- Ca1 Cr1 La1 Mo1 O6 [Pc]: r2SCAN+U magnetic moment per atom 0.10 μB/atom
- Ag1 Al1 S1 Te1 (1 0 1) [I212121], top layer Ag, then S, from the bulk band edges: r2SCAN+rVV10 E_vac − E_CBM 4.16 eV
- HfTi3Si2C6 [P3m1]: HSE calculated Eg^dir 1.467 eV, hole effective mass (harmonic mean over directions) 1.831 mₑ
- C15H26O3S [P1]: r2SCAN+rVV10 calculated lowest direct bandgap 4.79 eV
- I41/amd In2S3(001) with a Fm-3m KF(100) overlayer: r2SCAN+rVV10 with HSE06 band edges VBM of the film relative to the substrate -4.39 eV, CBM of the film relative to the substrate 2.07 eV
- Ga2 Mg1 Sr1 Zn1 [I-4m2], ε_biax = +0.75% in the (110) plane: HSE lowest ω_opt(Γ) (< 0 if imaginary) 91.40 cm^-1
- ZrPtZn11 [C2/m]: r²SCAN DOS at the Fermi level 0.28 per eV per atom
- F6 Pb2 Pd1 [Cmce]: r²SCAN effective mass of electrons 2.00 mₑ
- Ni1 Pt8 [I4/mmm]: r²SCAN stiffness coefficient c11 259 GPa, stiffness coefficient c12 260 GPa, stiffness coefficient c13 181 GPa, stiffness coefficient c33 493 GPa, stiffness coefficient c44 111 GPa, stiffness coefficient c66 152 GPa
- calcium fluoride hydride [P4222]: HSE06+BSE binding energy Eb of the lowest-energy direct exciton 1.240 eV, lowest optically allowed excitonic transition energy 3.420 eV, lowest photon energy hν with α ≥ 10 μm⁻¹ 3.262 eV, 589 nm reflectivity 8.867 %, n at 589 nm 1.848
- Cu4 In1 Yb1 [F-43m]: r²SCAN CIELAB lightness 85, a* coordinate in CIELAB color space -7, CIELAB yellow-blue coordinate b* 7, chroma C* 10
- In2(C2O4)3·6H2O [P21/c]: r2SCAN+rVV10 shifted to the HSE06 gap direct absorption onset at α = 1 μm⁻¹ 5.56 eV, calculated onset energy in excess of the band gap Eg 0.08 eV, direct absorption onset at α = 10 μm⁻¹ 6.65 eV, direct-transition absorption coefficient α(589 nm) 0.00 per μm, η_max of an ideal 0.5 μm thick solar cell (direct transitions only) 0.0 %
- Mg2Zn2Se3Te [P3m1], on the lattice of Cd2Zn2Se3Te: PET-OMat-S (machine-learned potential) polycrystalline shear modulus in the Voigt-Reuss-Hill approximation 18.32 GPa, isotropic Young's modulus in the Voigt–Reuss–Hill (VRH) scheme 46.98 GPa, elastic stiffness constant C11 59.65 GPa, elastic stiffness constant C12 24.12 GPa, elastic stiffness constant C13 20.37 GPa, elastic stiffness constant C33 74.85 GPa
- Sr2CePuN4 [P2/m]: r²SCAN me* at 2° from a 3.8 mₑ, electron effective mass along b 5.5 mₑ, me* at 2° from the ab-plane normal 8.5 mₑ
- Ag1 Pt2 Rh4 Ru1 [R-3m]: GGA-PBEsol formation energy 0.36 eV atom⁻¹
- La2RuRh3As4 [P-4m2]: r²SCAN number of electrons in occupied 5d states per La atom 2.2, barycentre of the filled part of the La 5d band referenced to the Fermi energy -2.84 eV, number of electrons in occupied 4f states per La atom 0.2, barycentre of the filled part of the La 4f band referenced to the Fermi energy -2.02 eV, number of electrons in occupied 4d states per Ru atom 7.4, barycentre of the filled part of the Ru 4d band referenced to the Fermi energy -2.46 eV